Computed values

When NaSm2US6 (R3) is calculated with r2SCAN+rVV10, the magnitude of the U spin magnetic moment with spin-orbit coupling, excluding 4f moments is 1.13 μ_B.